Computed values

trigonal Rb<sub>2</sub>Sn(PO<sub>4</sub>)<sub>2</sub> (#147) was studied in r2SCAN shifted to the HSE06 gap, where its index of refraction at 589 nm for light polarized perpendicular to the c-axis equals 1.59 and its real part of the refractive index for E ∥ c at 589 nm equals 1.60.

Within r2SCAN+rVV10, rhombohedral TlTmTe<sub>2</sub> (#166) is found to have a 6s-projected electron count per Tl site in the occupied bands of 1.9, a thallium 6s band centre (filled states only, valence band top at zero) of -5.57 eV, a 6p-projected electron count per Tl site in the occupied bands of 1.0, a 5d-projected electron count per Tm site in the occupied bands of 1.9, a 5s-projected electron count per Te site in the occupied bands of 1.7 and a tellurium 5s band centre (filled states only, valence band top at zero) of -11.42 eV.

tetragonal Sr<sub>5</sub>Sb<sub>3</sub>O (#140) was studied in r2SCAN+rVV10, where its energy offset ΔE to the next same-spin valence band equals 0.15 eV.

orthorhombic CaLaCuSeS<sub>2</sub> (#63) was studied in r2SCAN meta-GGA, where its rate of change of the band gap with pressure equals 14.0 meV/GPa, its calculated band gap volume deformation potential equals -0.66 eV, its calculated direct-gap volume deformation potential a<sub>V</sub> equals -0.83 eV and its bulk modulus under hydrostatic loading equals 47.3 GPa.

TiRu (110) on SrAs (10-10) was studied in r2SCAN+rVV10 (remark: this method failed a lab check: work of separation), where its work of separation per unit area equals 2.21 J/m^2.

monoclinic Na<sub>8</sub>Sb<sub>2</sub>S (#12) was studied in r2SCAN+rVV10 shifted to the HSE06 gap, where its calculated absorption onset energy minus bandgap equals 0.37 eV, its photon energy at which the direct absorption coefficient reaches 10 μm⁻¹ equals 2.34 eV, its 589 nm absorption coefficient due to k-conserving transitions equals 7.3 per μm and its ideal solar cell efficiency for a 0.5 μm thick absorber with direct absorption only equals 23.9 %.

Within r2SCAN meta-GGA, hexagonal niobium phosphide (#187) is found to have a plasma frequency ω<sub>p</sub> of 2.20 eV, a root-mean-square Fermi velocity of 4.03 ×10⁵ m/s, a bulk resistivity × electron mean free path of 44.7 ×10⁻¹⁶ Ω m², a smallest intraband plasma frequency of 1.96 eV, a maximum plasma frequency of 2.62 eV and an electrical resistivity times electron mean free path (ρ·λ) for transport along the best axis of 33.0 ×10⁻¹⁶ Ω m².

CuMn2(PO4)2 (P-1) was studied in r2SCAN+U, where its Curie point T<sub>c</sub> equals 59 K, its magnetic transition temperature from mean-field theory (MFT) equals 116 K, its Θ<sub>CW</sub> equals -50 K, its spin wave (SW) bandwidth W<sub>SW</sub> equals 92 meV, its spin-wave stiffness equals 14 meV Å² and its exchange stiffness equals 0.33 pJ/m.